{"compound": "tetragonal Al6Zn2Co (001) surface", "space_group": "I4/mmm, #139", "system": "treated as non-magnetic", "method": "r2SCAN meta-GGA", "workfunction [eV]": 4.55}
{"compound": "orthorhombic NiNdO3 (100) surface", "space_group": "Pnma, #62", "method": "r2SCAN meta-GGA", "workfunction [eV]": 5.77}
{"compound": "monoclinic RhSc5 (001) surface", "space_group": "C2/m, #12", "system": "outermost layer Sc, subsurface Sc and Sc", "method": "r2SCAN meta-GGA", "workfunction [eV]": 2.99}
{"compound": "orthorhombic ZnRu6Si5 (001) surface", "space_group": "Immm, #71", "system": "outermost layer Ru2Si2, subsurface Ru2Si2", "method": "r2SCAN meta-GGA", "workfunction [eV]": 4.88}
{"compound": "Mo2NbSe4Te2", "system": "two-dimensional structure", "method": "DFT (PBEsol)", "workfunction [eV]": 5.05}
{"compound": "tetragonal Pt2Rh4Ce2B (103) surface", "space_group": "I4/mmm, #139", "method": "r2SCAN meta-GGA", "workfunction [eV]": 3.90}
{"compound": "SrRuRhP2", "space_group": "I-4m2", "system": "(100) surface, 5.9 Å film", "method": "DFT-LDA", "workfunction [eV]": 3.95}
{"compound": "trigonal Rh3Mg2Te (10-10) surface", "space_group": "P-3m1, #164", "system": "outermost layer MgRh, subsurface RhTe", "method": "r2SCAN meta-GGA", "workfunction [eV]": 3.82}